Simulation summary

Rh2AuZn3 (space group P4/mmm) by DFT (r2SCAN) -> interband ε2 (3 eV) 9.9, interband ε2 (5 eV) 6.1
Al3 Ga1 La1 (space group I4mm) by DFT (r2SCAN) -> interband ε2 (0.5 eV) 44, interband ε2 (0.75 eV) 42, interband ε2 (1 eV) 40, interband ε2 (1.25 eV) 40, interband ε2 (1.5 eV) 31, interband ε2 (2 eV) 24
C1 Nd1 Rh3 (space group Pm$\bar{3}$m) by DFT (r2SCAN) -> interband ε2 (3 eV) 17, interband ε2 (5 eV) 11
Ca1 Ge2 Zn6 (space group P4/mmm) by DFT (r2SCAN) -> interband ε2 (0.5 eV) 34, interband ε2 (0.75 eV) 24, interband ε2 (1 eV) 27, interband ε2 (1.25 eV) 39, interband ε2 (1.5 eV) 38, interband ε2 (2 eV) 26